orthorhombic calcium vanadium oxide CaV4O10 (space group Pmm2, #25) by HSE06 hybrid DFT → maximum magnitude of the atomic-sphere moment μ(V) 0.70 μ_B
Li2PbTiCl8 (space group P-1) by r2SCAN+rVV10 → volume per atom 24 A^3/atom
tetragonal Fe-Co compound Fe5Co3 (space group P4/mmm, #123) by r2SCAN meta-GGA → volume per atom 11 A^3/atom
tetragonal Ti-Au compound TiAu2 (space group I4/mmm, #139) by PET-OMat-S (machine-learned potential) → lowest ω_opt(Γ) (< 0 if imaginary) 109.2 cm^-1
Mg_Si at the GaP/Si(001) heterointerface, 1.69 x 10^14 cm^-2 by HSE06 hybrid DFT → energy on the substitutional site in the interior of Si relative to the main interface site 1.54 eV, energy of the substitutional solute in the first atomic layer on the Si side, relative to the primary interface site 0.00 eV
monoclinic thallium bismuth selenide Tl5BiSe4 (space group C2/m, #12), (110) face, 8.3 Å thick layer by DFT-LDA → E_vac − E_CBM 3.5 eV
rhombohedral Al5P3Bi2 (space group R3m, #160), using the Al5P3Sb2 cell parameters by r2SCAN meta-GGA (remark: without LO-TO splitting) → highest Γ-point phonon frequency 447 cm^-1
orthorhombic La-Au-Zn compound LaAu3Zn2 (space group Cmcm, #63) by r2SCAN meta-GGA → interband part of Im ε(ω) at a photon energy of 3 eV 9.6, interband part of Im ε(ω) at a photon energy of 5 eV 6.5